First-principles data

RbNaLiSb (R3m) by r2SCAN+rVV10 → unit cell volume (hexagonal axes, Z = 3) 419.8 Å³
CaRu2As2 (I4/mmm) by r²SCAN → unit cell volume (10 atoms) 180.9 Å³
TlO4Cl (F-43m) by SevenNet-l3i5 (machine-learned potential) → cell volume 471.3 Å³, number of formula units Z 4, volume per atom 19.64 Å³
TiNb3Mn8 (Cm) by r²SCAN → cell volume V 349.0 Å³, number of formula units Z 2
FePd15Sn4 (P4/mmm) by r²SCAN → cell volume (20 atoms) 314.0 Å³
W3NiB3 (Cmcm) by r²SCAN → unit cell volume 287.6 Å³, number of atoms in the cell 28
Cr2Cu5Ga3 (P4/nmm) by r²SCAN → unit cell volume (Z = 2) 259.2 Å³
Ir2Bi5O12 (C2/m) by SevenNet-0 (machine-learned potential) → cell volume V 565.2 Å³, number of formula units Z 2
CuPdF6 (P-1) by r²SCAN → unit cell volume (Z = 1) 95.20 Å³
SrMg3PbN4 (Cm) by r²SCAN → unit cell volume (Z = 2) 263.5 Å³
Mn3Ge (Pm-3m) by PBEsol → unit-cell volume 46.40 Å³, number of formula units Z 1
Ag6Sn6WSb3Te16 (R-3m) by r²SCAN → unit-cell volume (hexagonal axes, Z = 3) 2746 Å³, volume per atom 28.60 Å³
HfMoSe3Te (P3m1) by rev-vdW-DF2 → cell volume V 140.6 Å³, number of formula units Z 1
HgSb2S4 (C2/m) by r2SCAN+rVV10 → cell volume (Z = 4) 698.9 Å³
HfZrMoPd (P4mm) by HSE06 → cell volume V (4 atoms) 73.30 Å³, volume per atom 18.32 Å³
CdScRhPt (F-43m) by vdW-DF-C09 → volume of the conventional unit cell 263.2 Å³, number of formula units Z 4
NiFe3Cr2(PO4)6 (P1) by r2SCAN+U → unit cell volume (Z = 1) 419.8 Å³, volume per atom 11.66 Å³
Li2SiS3 (Cmc21) by PBEsol → cell volume 461.7 Å³, number of atoms in the cell 24
Mg8TaNb3O18 (P3) by HSE06 → cell volume 321.4 Å³, number of formula units Z 1, volume per atom 10.71 Å³
Sr3SeTe2 (C2/m) by MACE-MPA-0 (machine-learned potential) → unit cell volume 427.8 Å³, number of atoms in the cell 12
SrCuO2 (Cmcm) by r2SCAN+D3(BJ)-ATM → volume of the conventional unit cell (16 atoms) 225.5 Å³
TlAlPAs (R3m) by r²SCAN → cell volume V (hexagonal axes, Z = 6) 602.9 Å³
KNa5O3 (Imm2) by HSE06 → unit-cell volume 277.7 Å³, number of atoms in the cell 18
CsKPtTe2S (P2_1/m) by r2SCAN+rVV10 → conventional cell volume 398.4 Å³, number of formula units Z 2